First-principles data

At the WC level, a neutral Zn vacancy (next to 3 Cu and 5 Zn) in Zn7Cu4La3 (C2/m) (28-atom cell, from the pure elements) (remark: doubtful: it includes the strain energy of another functional's geometry) shows a formation enthalpy of 1.79 eV.
At the r2SCAN+D3(BJ)-ATM level, a neutral As vacancy (site 3 of 3) in Cu3AgLa2As4 (P-4m2) (30-atom cell, from the pure elements) (remark: doubtful: it includes the strain energy of another functional's geometry) shows a formation enthalpy of 2.53 eV.
According to r²SCAN, a neutral Ti antisite on the Ni site (8-fold site) in Ni2TiTe3 (P21/m) (24-atom cell, from the pure elements) (remark: doubtful: it includes the strain energy of another functional's geometry) has a formation enthalpy of -1.04 eV.
According to PET-MAD-S 1.6 (machine-learned potential), a neutral Cu vacancy in ZrCuGa (F-43m) (48-atom cell, from the pure elements) has a formation enthalpy of 0.49 eV.
According to HSE06, a neutral Mo antisite on the Ti site in MoTiSi (Pnma) (24-atom cell, from the pure elements) (remark: doubtful: it includes the strain energy of another functional's geometry) has a formation enthalpy of 1.54 eV.
According to rVV10, a neutral Mo antisite on the Te site (site 4 of 6) in Mo3TiS2Te6 (P3m1) (36-atom cell, from the pure elements) has a formation enthalpy of 3.77 eV.
At the r²SCAN level, a neutral Co vacancy in CoN (F-43m) (Co-rich) shows a formation enthalpy of 2.62 eV.
According to r2SCAN+rVV10, a neutral O vacancy (2-fold site) in BiFeO4 (I41md) (36-atom cell, from the pure elements) (remark: doubtful: it includes the strain energy of another functional's geometry) has a formation enthalpy of 0.64 eV.
According to r²SCAN, a neutral B vacancy in Fe4MnB2P (I4/mcm) (B-rich) has a formation enthalpy of 1.25 eV.
According to r²SCAN, a neutral W vacancy in triclinic tungsten trioxide (site 2i at 0.24 0.02 0.28, W-rich) has a formation enthalpy of 13.69 eV.
At the HSE06 level, a neutral Sn interstitial in zinc metastannate (ZnSnO3) (R32) (40-atom cell, from the pure elements) (remark: doubtful: it includes the strain energy of another functional's geometry) shows a formation enthalpy of 6.52 eV.
According to r2SCAN+rVV10, a neutral Tl vacancy in TlSm2Te (Cmcm) (Tl-rich) has a formation enthalpy of 2.32 eV.
According to HSE06, a neutral La-on-Pd antisite in La2PdAs2 (P63/mmc) (30-atom cell, from the pure elements) (remark: doubtful: it includes the strain energy of another functional's geometry) has a formation enthalpy of 2.96 eV.
According to r²SCAN, a neutral vanadium vacancy in V3TiN4 (Pm-3m) (V-rich) has a formation enthalpy of 1.97 eV.
At the HSE06 level, a neutral Se-on-S antisite in Cd3S2Se (Immm) (30-atom cell, from the pure elements) (remark: doubtful: it includes the strain energy of another functional's geometry) shows a formation enthalpy of 0.10 eV.
At the r²SCAN level, a neutral N interstitial in InTi3N (Cmmm) (30-atom cell, from the pure elements) shows a formation enthalpy of -1.42 eV.
According to r²SCAN, a neutral Mn vacancy in Lu2MnS4 (Fd-3m) (Mn-rich) has a formation enthalpy of 4.40 eV.
At the LDA level, a neutral Ga interstitial in Al3Ga8 (C2/m) (44-atom cell, Ga-rich) (remark: doubtful: it includes the strain energy of another functional's geometry) shows a formation enthalpy of 0.36 eV.
At the LAK level, a neutral Ge vacancy (site 3 of 7) in Ge11Si (R3) (48-atom cell, Si-rich) (remark: doubtful: it includes the strain energy of another functional's geometry) shows a formation enthalpy of 2.93 eV.
At the r2SCAN+U level, a neutral P vacancy in CrVO4-type titanium(III) phosphate (P-rich) shows a formation enthalpy of 5.93 eV.
According to HSE06, a neutral Zr antisite on the Hf site (site 2 of 4) in a sheet of ZrHf4Se8Te2 (30-atom cell, from the pure elements) (remark: doubtful: it includes the strain energy of another functional's geometry) has a formation enthalpy of -0.02 eV.
According to r²SCAN, a neutral O interstitial in IrY6O12 (R-3) (38-atom cell, from the pure elements) has a formation enthalpy of 1.30 eV.
At the r2SCAN+D3(BJ)-ATM level, a neutral Ti-on-Bi antisite in TiPd6Bi (P4/mmm) (32-atom cell, from the pure elements) shows a formation enthalpy of -1.42 eV.
At the r²SCAN level, a neutral O vacancy in pyroxene-type GaBiO3 (site 8f at 0.1 0.23 0.95, O-rich) shows a formation enthalpy of 4.05 eV.
At the r²SCAN level, a neutral Hf vacancy in Ti3HfBa4O12 (I4mm) (Hf-rich) (remark: Another defect let the crystal relax to a form that is 4 meV per atom lower, so the crystal is unstable at 0 K) shows a formation enthalpy of 14.88 eV.
At the r²SCAN level, a neutral Hg vacancy (site 3 of 5) in Hg5MgSeTe5 (P1) (36-atom cell, from the pure elements) shows a formation enthalpy of 1.74 eV.
According to PET-OMat-S (machine-learned potential), a neutral Hf vacancy (site 1 of 5) in ZrHf5C3N3 (P3m1) (36-atom cell, from the pure elements) has a formation enthalpy of 5.46 eV.
According to PET-OMat-S (machine-learned potential), a neutral Pt-on-Sn antisite in MgPtSn (F-43m) (24-atom cell, from the pure elements) has a formation enthalpy of 1.11 eV.
At the r²SCAN level, a neutral Au vacancy in A15 AuTi3 (Au-rich) shows a formation enthalpy of 4.59 eV.
According to LDA, a neutral Li interstitial defect in ZnBa2N2 (I4/mmm) (25-atom cell, from the pure elements) (remark: doubtful: it includes the strain energy of another functional's geometry) has a formation enthalpy of 0.42 eV.
At the HSE06 level, a neutral Ti vacancy in AlCoTi (Cmcm) (36-atom cell, from the pure elements) (remark: doubtful: it includes the strain energy of another functional's geometry) shows a formation enthalpy of 2.93 eV.
According to r²SCAN, a neutral Hg vacancy (site 2 of 3) in CdHgTe2 (Pm) (24-atom cell, from the pure elements) has a formation enthalpy of 1.81 eV.